Q: What does r²SCAN+U give for RaCu2O3 (I41/amd)?
A: The maximum magnetic moment on an individual atom is 0.60 μ_B, the volume magnetization μ_0M is 0.00 T and the FM stabilisation energy against the most favourable competing order is -38 meV per magnetic atom.

Q: What does DFT-r2SCAN give for benavidesite (MnPb4S14Sb6)?
A: The antimony 5s band centre (filled states only, valence band top at zero) is -8.66 eV, the number of electrons in occupied 5p states per Sb atom is 2.4, the number of electrons in occupied 3p states per S atom is 4.7 and the sulfur 3p band centre (filled states only, valence band top at zero) is -2.85 eV.

Task: estimate the r²SCAN with spin–orbit coupling result for strontium selenate (Cmce, orthorhombic).
Answer: valence-band spin splitting 0.00 meV, linear spin-splitting coefficient for holes 0.00 eV Å, CB spin splitting 0.00 meV and k-linear conduction-band spin-splitting coefficient 0.00 eV Å

Task: estimate the DFT-r2SCAN result for LaTaN2 (Pnma).
Answer: hyperbolic window width 0.00 eV and mean imaginary part of the interband dielectric function from 800 to 2500 nm 28